RPBE predicts that the Heusler LiNi<sub>2</sub>Ge (110) surface has an adsorption energy of H by RPBE of -0.66 eV, an adsorption energy of OH by RPBE of -0.63 eV and an adsorption energy of H less that of OH by RPBE of -0.03 eV.